Simulation summary

1. Bi$_3$Cd$_2$MnS$_6$ (space group C2/m), constrained to the MnCo$_2$Bi$_3$S$_6$ lattice: DFT (PBEsol) density of states within about 0.4 eV of the Fermi level 0.413 states/eV per atom, spin polarisation near the Fermi level -14.63 %, largest spin moment on one atom 2.467 μB
2. ordered Ba$_{0.25}$Ca$_{0.75}$O (space group P6$_3$/mmc): DFT (PBEsol) calculated band gap 1.79 eV
3. tetragonal yttrium dicarbide (space group I4/mmm): r2SCAN meta-GGA interband ε2 (3 eV) 0.11, interband ε2 (5 eV) 2.5
4. AlTiZn (space group P6$_3$/mmc), [1$\bar{1}$00] axis strained uniaxially by -1%: MACE-MPA-0 (machine-learned potential) energy relative to the unstrained cell 1.117 meV/atom, uniaxial stress, positive in tension -2.381 GPa
5. AgMg2InSe4 (space group Cm): r2SCAN+rVV10 shifted to the HSE06 gap calculated onset above band gap 0.14 eV, onset of direct absorption at 10 per μm 3.39 eV, direct absorption at 589 nm 4.3 per μm, efficiency of an ideal solar cell 0.5 μm thick by direct absorption 28.0 %
6. Fe$_3$Ti$_2$Zr (space group P4/mmm): r2SCAN meta-GGA interband ε2 (3 eV) 19, interband ε2 (5 eV) 8.9
7. BiLaTe (space group P4/nmm), Se-for-Te substitution, site fraction 1/8: r2SCAN meta-GGA lattice constant a 4.487 Å, lattice constant c 9.724 Å, mean distance from the doped site to its 5 nearest neighbours 3.210 Å, change in volume per atom -1.206 %
8. As$_2$Ge$_4$Te$_7$ (space group R$\bar{3}$m): HSE06 hybrid DFT calculated least direct gap 0.43 eV, calculated band gap with spin-orbit coupling 0.18 eV, calculated least direct gap with spin-orbit coupling 0.18 eV